C8H7ClO2Ru (P-1) was studied in HSE06+D3(BJ) (remark: doubtful: it includes the strain energy of another functional's geometry), where its ΔE$_{f}$ equals -0.3 eV per atom.
hexagonal KHIBr (No. 186) was studied in DFT (r2SCAN), where its ΔE$_{f}$ equals -1.1 eV per atom.
Within vdW-DF-cx, triclinic tin lead gold iodide (SnPbAuI$_{7}$) (No. 1) (remark: doubtful: it includes the strain energy of another functional's geometry) is found to have a ΔE$_{f}$ of -0.7 eV per atom.
Within DFT (r2SCAN), orthorhombic gadolinium copper silicide (Gd$_{2}$CuSi$_{3}$) (No. 69) is found to have a ΔE$_{f}$ of -0.8 eV per atom.
orthorhombic francium palladium platinum hydride (Fr$_{2}$PdPtH$_{4}$) (No. 38) was studied in PBEsol+SOC (remark: doubtful: it includes the strain energy of another functional's geometry), where its ΔE$_{f}$ equals -0.3 eV per atom.
Within r2SCAN+rVV10, ScAgGa (P63/mmc) is found to have a ΔE$_{f}$ of -0.5 eV per atom.
Within r2SCAN+rVV10, β-silver mercuric iodide is found to have a ΔE$_{f}$ of -0.3 eV per atom.
Within optB88-vdW, BaAu2SnSe4 (I222) (remark: doubtful: it includes the strain energy of another functional's geometry) is found to have a ΔE$_{f}$ of -0.7 eV per atom.
orthorhombic Nb$_{3}$V$_{2}$Zn intermetallic (No. 65) was studied in PET-OMAD-S (machine-learned potential), where its ΔE$_{f}$ equals 0.0 eV per atom.
Within DFT (r2SCAN), orthorhombic Ga$_{2}$O$_{3}$ (gallium sesquioxide) (No. 36) is found to have a ΔE$_{f}$ of -2.0 eV per atom. In experiments on Ga2O3 (C2/m), the formation enthalpy is -1089 kJ/mol (298.15 K).
Within DFT (r2SCAN), monoclinic CaCuAu$_{3}$Al$_{8}$ intermetallic (No. 12) is found to have a ΔE$_{f}$ of -0.3 eV per atom.
MgO (magnesium monoxide) was studied in DFT (r2SCAN), where its ΔE$_{f}$ equals -3.0 eV per atom. When it is measured, the formation enthalpy is -601.7 kJ/mol, or -3.1181 eV/atom (298 K, coarse-crystalline).
orthorhombic Cd$_{4}$P$_{2}$I$_{3}$ (No. 61) was studied in RPBE, where its ΔE$_{f}$ equals -0.4 eV per atom.
Within r2SCAN+rVV10, trigonal rubidium scandium tin bromide (RbScSnBr$_{6}$) (No. 149) is found to have a ΔE$_{f}$ of -1.6 eV per atom.
Within DFT (PBEsol), cubic AgNiSn intermetallic (No. 216) is found to have a ΔE$_{f}$ of 0.0 eV per atom.
Within DFT (PBEsol), CuPS2 (R3m) is found to have a ΔE$_{f}$ of -0.1 eV per atom.
Within r2SCAN+rVV10, monoclinic La$_{3}$PTe$_{2}$ (No. 12) is found to have a ΔE$_{f}$ of -1.9 eV per atom.
Within N12, trigonal barium iridium aluminum oxide (BaIrAlO$_{6}$) (No. 162) is found to have a ΔE$_{f}$ of -1.5 eV per atom.
monoclinic C$_{6}$H$_{8}$N$_{2}$O$_{4}$ (No. 14) was studied in r2SCAN+rVV10, where its ΔE$_{f}$ equals -0.1 eV per atom.
Ba2V2Te2O11 (P21/m) was studied in r2SCANh, where its ΔE$_{f}$ equals -2.3 eV per atom.
Within DFT (r2SCAN), monoclinic HfMg$_{2}$GeO$_{6}$ (No. 14) (non-spin-polarized) is found to have a ΔE$_{f}$ of -2.9 eV per atom.
rhombohedral molybdenum hafnium sulfide (MoHf$_{2}$S$_{6}$) (No. 148) was studied in r2SCAN+rVV10, where its ΔE$_{f}$ equals -1.5 eV per atom.
Within DFT (r2SCAN), cubic palladium iridium sulfide (PdIr$_{5}$S$_{8}$) (No. 216) is found to have a ΔE$_{f}$ of -0.4 eV per atom.
Within r2SCAN+rVV10, triclinic C$_{26}$H$_{26}$O$_{8}$ (No. 2) is found to have a ΔE$_{f}$ of -0.3 eV per atom.